Within r2SCAN+U, 3R-silver cobaltite (temperature: 300) is found to have a phonon thermal conductivity κ$_{ph}$ in the direction where it is highest, from the Boltzmann equation with r2SCAN+U at 300 K of 97.52 W/m·K, a directionally averaged isotopically pure lattice thermal conductivity κ$_{lat}$ at 300 K from the Boltzmann transport equation with r²SCAN+U of 80.14 W/m·K, a four-phonon contribution to the total scattering rate of heat-carrying phonons at 300 K (BTE, r2SCAN+U) of 10.0 %, a phonon mean free path at 50% cumulative lattice thermal conductivity at 300 K (BTE, r2SCAN+U) of 101.4 nm, a lattice thermal conductivity along the a axis at 300 K from the Boltzmann transport equation with r2SCAN+U of 97.52 W/m·K and a b-axis κ$_L$ at 300 K from the phonon BTE with r2SCAN+U of 97.52 W/m·K.
Within r2SCAN+U, copper iridium oxide (CuIrO$_2$) in R$\bar{3}$m (temperature: 300) is found to have a phonon thermal conductivity κ$_{ph}$ in the direction where it is highest, from the Boltzmann equation with r2SCAN+U at 300 K of 75.63 W/m·K, a directionally averaged isotopically pure lattice thermal conductivity κ$_{lat}$ at 300 K from the Boltzmann transport equation with r²SCAN+U of 69.74 W/m·K, a four-phonon contribution to the total scattering rate of heat-carrying phonons at 300 K (BTE, r2SCAN+U) of 18.6 %, a phonon mean free path at 50% cumulative lattice thermal conductivity at 300 K (BTE, r2SCAN+U) of 108.8 nm, a lattice thermal conductivity along the a axis at 300 K from the Boltzmann transport equation with r2SCAN+U of 75.63 W/m·K and a b-axis κ$_L$ at 300 K from the phonon BTE with r2SCAN+U of 75.63 W/m·K.